crystal	space group	functional	result
Zn2CdS2Se	#44	DFT-PBEsol	unit cell volume 263.2 Å³; number of formula units Z 2; volume per atom 21.93 Å³
manganese monosilicide	#221	OFR2	volume of the conventional unit cell (Z = 1) 21.14 Å³
MnNi4Al3	R-3m	DFT-r2SCAN	unit cell volume (hexagonal axes) 284.4 Å³; number of formula units Z 3; volume per atom 11.85 Å³
intermetallic MgZrZn	#129	HISS	unit cell volume 118.8 Å³; number of formula units Z 2
Fr4ClBr3	Pm-3m	DFT-PBEsol	unit-cell volume (8 atoms) 384.6 Å³
CaMgP2Se6	R3	MACE-MPA-0+D3(BJ) (machine-learned potential)	unit cell volume (hexagonal axes, 30 atoms) 738.9 Å³
MgYPt2	P4/mmm	DFT-HSE06	cell volume V (Z = 1) 74.03 Å³; volume per atom 18.51 Å³
ZnCdLa2As2O2	#115	DFT-PBEsol	unit-cell volume 153.8 Å³; number of formula units Z 1; volume per atom 19.22 Å³
Co8La20C12Te7	#225	DFT-r2SCAN	cell volume V (Z = 4) 4360 Å³; volume per atom 23.19 Å³
AlZnGeN3	#21	DFT-r2SCAN	conventional cell volume 264.2 Å³; number of formula units Z 4
vanadium dioxide(B)	-	MACE-MPA-0 (machine-learned potential)	unit cell volume (24 atoms) 289.0 Å³
In4ZnSb4S	#160	HSE12s	unit-cell volume (hexagonal axes, 30 atoms) 969.5 Å³
SrN6 (strontium nitride)	#70	optPBE-vdW	volume of the conventional unit cell 854.9 Å³; number of atoms in the cell 56; volume per atom 15.27 Å³
Bi4PO4Cl	#12	DFT-PBE	cell volume V (20 atoms) 390.1 Å³; volume per atom 19.51 Å³
In4P6S18	#14	rVV10	volume of the unit cell 1288 Å³; number of formula units Z 2
SnZrS2Se2	#8	DFT-PBEsol	unit cell volume (24 atoms) 588.4 Å³
SiPd2	#139	SCAN+rVV10	unit cell volume (6 atoms) 82.12 Å³
intermetallic Nb3MoAl4	#25	DFT-PBEsol	cell volume V 131.9 Å³; number of formula units Z 1
marcasite-type cobalt diarsenide	-	DFT-PBEsol	cell volume V 90.54 Å³; number of atoms in the cell 6
hexagonal close-packed zirconium	-	DFT-r2SCAN	unit-cell volume (2 atoms) 47.02 Å³
GaGeSb	#164	DFT-PBEsol	cell volume V 160.7 Å³; number of atoms in the cell 6
Sc6RuSe2 (scandium ruthenium selenide)	#189	mBEEF	unit cell volume (Z = 1) 182.1 Å³
BaSrPb2O6 (barium strontium lead oxide)	#44	DFT-HSE06	unit cell volume 302.0 Å³; number of formula units Z 2
CdZnO2	P-4m2	DFT (LDA)	unit-cell volume 53.80 Å³; number of formula units Z 1
orthorhombic lithium thioindate	-	vdW-DF2	conventional cell volume 389.8 Å³; number of formula units Z 4
C3H4Cl2N4O4	Cc	r²SCAN+rVV10	cell volume (Z = 4) 793.6 Å³; volume per atom 11.67 Å³
Al2GaBAs4	#156	DFT (LDA)	unit-cell volume (Z = 1) 160.7 Å³; volume per atom 20.08 Å³
ScRhP	P-62m	DFT-r2SCAN	unit cell volume (Z = 3) 135.5 Å³
Zr2S3Te	Pmn21	rev-vdW-DF2	volume of the unit cell (12 atoms) 294.9 Å³; volume per atom 24.57 Å³
Sr2NaSiI	#99	DFT-r2SCAN	volume of the unit cell (Z = 1) 217.2 Å³; volume per atom 43.44 Å³
SiWO5	#6	PET-OMat-S (machine-learned potential)	unit cell volume 99.07 Å³; number of atoms in the cell 7
Ga2AsBr	#160	DFT (LDA)	conventional cell volume (hexagonal axes) 314.9 Å³; number of atoms in the cell 12; volume per atom 26.24 Å³